DFT results

Q: What does r2SCAN+U+rVV10 give for the copper(II) nitrate (011) surface in Pbca?
A: The surface energy is 0.3 J/m^2.

Task: estimate the strained cells' levels (r2SCAN, without spin-orbit coupling) result for CuScTe2 in P3m1 (temperature: 900, bands: hse06, carriers: electrons, doping: 19).
Answer: conduction-band deformation potential 1.1 eV

Task: estimate the r2SCAN + spin-orbit coupling result for HgTe2Zn in I-42d (remark: The undoped crystal's own electrons and holes change the coefficient by 10 μV/K or more up to 10¹⁸ per cm³ at 600 K and up to 10¹⁹ at 900 K, and the second set's often at heavier doping and lower temperature too. Those values, of which some even have their sign reversed, hang on the gap, and on giving electrons and holes the same relaxation time. r2SCAN usually makes a gap too narrow. HSE06 gives these bands a gap of 0.79 eV).
Answer: Seebeck coefficient S (undoped, DOS scattering, 300 K) -590 μV K⁻¹, Seebeck coefficient S (undoped, DOS scattering, 600 K) -281 μV K⁻¹ and Seebeck coefficient S (undoped, DOS scattering, 900 K) -185 μV K⁻¹

Q: What does MS-B86bl give for B5GaN4P2 in P-6m2?
A: The orientationally averaged effective hole mass (harmonic average) is 0.509 m₀.

Task: estimate the HSE06 result for Hg2MgTe4Zn in P3m1 (+2.25% shear strain between [11-20] and [0001]).
Answer: average nearest-neighbor distance ⟨dNN⟩ 2.765 Å, minimum distance from Te to its nearest neighbors 2.676 Å and longest Te bond length in the first coordination shell 2.837 Å

Q: What does r²SCAN give for the HfN3Sm2 (101) surface in P2_1/m (remark: on (101), N next to Hf, H to Hf, N and Sm, at a higher saddle than the lowest, with the bond at 1.31 Å)?
A: The energy of the NH3 dissociation transition state with the r2SCAN functional is -0.22 eV.

Task: estimate the r2SCAN+rVV10 result for Cs2MnNbSe4 in Fddd.
Answer: total magnetic moment per atom 0.5 μB/atom

Task: estimate the r2SCAN+U result for Na7U5Si4O24 in P-1.
Answer: mean atomic volume 14 Å³/atom